## cubic Mn<sub>6</sub>GaSiC<sub>2</sub> (Fm-3m), double counting: fixed, bands: r2scan, kelvin: 600
r2SCAN+DMFT at 600 K with a fixed double counting results
magnetic ions' share of the states at the poorer edge of the gap by DMFT, taken as 0 if there is no gap or a wide band sets it: 0.00 %

## cubic Cr<sub>3</sub>GaC (Pm-3m), double counting: fixed, bands: pbesol, kelvin: 600
PBEsol+DMFT at 600 K with a fixed double counting results
magnetic ions' share of the states at the poorer edge of the gap by DMFT, taken as 0 if there is no gap or a wide band sets it: 0.00 %

## Ho6CoBi2 (P-62m)
r2SCAN+DMFT at 600 K with a fixed double counting results
remark: 4f levels left out
magnetic ions' share of the states at the poorer edge of the gap by DMFT, taken as 0 if there is no gap or a wide band sets it: 0.00 %

## cubic vanadium monoxide (Pm-3m), u: 6.1, double counting: following, bands: r2scan, kelvin: 600
r2SCAN+DMFT at 600 K with U = 6.1 eV results
magnetic ions' share of the states at the poorer edge of the gap by DMFT, taken as 0 if there is no gap or a wide band sets it: 0.00 %

## MnPd2Au2 (C2/m), double counting: fixed, bands: r2scan, kelvin: 600
r2SCAN+DMFT at 600 K with a fixed double counting results
magnetic ions' share of the states at the poorer edge of the gap by DMFT, taken as 0 if there is no gap or a wide band sets it: 0.00 %
mean lasting moment of the Mn atoms by DMFT: 4.05 μB

## rhombohedral CoPdCu<sub>3</sub>Zn<sub>3</sub> (R3m), double counting: fixed, bands: pbesol, kelvin: 600
PBEsol+DMFT at 600 K with a fixed double counting results
magnetic ions' share of the states at the poorer edge of the gap by DMFT, taken as 0 if there is no gap or a wide band sets it: 0.00 %

## trigonal CaMn<sub>2</sub>As<sub>2</sub> (P-3m1), double counting: following, kelvin: 600
r2SCAN+DMFT at 600 K results
magnetic ions' share of the states at the poorer edge of the gap by DMFT, taken as 0 if there is no gap or a wide band sets it: 34 %

## triclinic CrTi<sub>2</sub>O<sub>5</sub> (P-1), double counting: fixed, bands: r2scan, kelvin: 600
r2SCAN+DMFT at 600 K with a fixed double counting results
magnetic ions' share of the states at the poorer edge of the gap by DMFT, taken as 0 if there is no gap or a wide band sets it: 0.00 %